Calculated properties

RbNaCu2H4 (F-43m); PBEsol; energy of formation: -0.1 eV per atom
TaSb3O8 (No. 7); r2SCAN; strongest Raman line: 198 cm-1; strongest Raman line percent of area: 16; strongest Raman line efficiency: 350 ×10⁻⁹ per cm per sr; total Raman efficiency: 2200 ×10⁻⁹ per cm per sr; mean electronic permittivity: 5.02
amorphous S-As-Se (28 at.% As and 21 at.% Se, balance S); r2SCAN+rVV10 (remark: a learned potential made the glass; this method failed its lab check; its conductivities tend to be low); Allen-Feldman thermal conductivity (600 K): 0.151 W/(m K)
HfTiVSe6 (hafnium titanium vanadium selenide) (No. 8), -3% axial strain in the [010] direction; PBEsol+DMFT; largest lasting moment of a d shell in the paramagnet: 1.089 μB; largest instantaneous moment of a d shell: 2.025 μB; mass enhancement of the quasiparticles: 1.822
amorphous BSiON (21.3 at.% B, 18.1 at.% Si, 45.4 at.% O and 15.1 at.% N); r2SCAN+rVV10 (remark: a learned potential made the glass); mean Born charge (B): 2.13 e; mean Born charge (N): -1.91 e; mean Born charge (O): -1.66 e; mean Born charge (Si): 3.24 e
In2PSb (No. 46); r2SCAN; calculated gap between filled and empty levels: 0.000 eV
Ge3SeS2 (P21/m), N on S's site, site 2e at 0.95 0.25 0.61; r2SCAN+rVV10 with HSE06 band edges; transition level above valence band (0/-1): 0.02 eV; transition level below conduction band (0/-1): 0.88 eV
TiCrMnC (titanium chromium manganese carbide) (No. 129); PBEsol; shear modulus: 129 GPa; Young's modulus: 322 GPa
Pd6Au5Al intermetallic (No. 71); r2SCAN; field gradient Vzz (Al): 0.53 ×10²¹ V/m²; field gradient's asymmetry (Al): 0.77; quadrupole coupling size (Al): 1.89 MHz; highest NQR line (Al): 0.521 MHz
In4P2Te3 (No. 44), (0 1 0) facet; r2SCAN+rVV10; surface energy: 0.5 J/m²
Cr2NiPt5 intermetallic (No. 139); PBEsol+DMFT; largest lasting moment of a d shell in the paramagnet: 3.449 μB; largest instantaneous moment of a d shell: 3.710 μB
Tl2HgSnTe4 (thallium mercury tin telluride) (No. 121), (1 0 0) facet, d_slab = 8.4 Å; PBEsol; surface ionization energy: 5.2 eV